r2SCAN+rVV10 run on tetragonal InCr₂BS₆ (#134) finished: net magnetization = 0.00 μ_B/atom
r²SCAN run on double perovskite Ca₂FeOsO₆ (#14) finished: net magnetization = 0.20 μ_B/atom
PBEsol+SOC run on trigonal Tb₂O₃(0001) (#164), d_slab = 5.8 Å finished: net magnetization = 2.37 μ_B/atom
r2SCAN+rVV10 run on monoclinic Sr₃Pd (#14) finished: net magnetization = 0.00 μ_B/atom
r²SCAN run on monoclinic Sc₈Ga₂Bi (#12) finished: net magnetization = 0.00 μ_B/atom
GGA-PBEsol run on hexagonal CeTeH (#194) finished: net magnetization = 0.33 μ_B/atom
r2SCAN+rVV10 run on Rb8In27Sb19 (R3m) finished: net magnetization = 0.00 μ_B/atom
r2SCAN+U+rVV10 run on Cu2PdO3 (Cccm) finished: net magnetization = 0.00 μ_B/atom
HISS run on rhombohedral CrTiSiN (#160) finished: net magnetization = 0.52 μ_B/atom
r2SCAN+U run on hexagonal BaFe₂O₄ (#173) finished: net magnetization = 0.00 μ_B/atom
r²SCAN run on Nb4Sn (Cmmm) finished: net magnetization = 0.00 μ_B/atom
r²SCAN run on monoclinic KAgGaF₆ (#5) finished: net magnetization = 0.11 μ_B/atom